## HfZrC2 (space group P4/mmm)
DFT (r2SCAN) results
cell volume V: 51.12 Å³
number of formula units Z: 1

## CsPbTlCl6 (space group P312)
r2SCAN+SOC results
cell volume V: 342.5 Å³
number of atoms in the cell: 9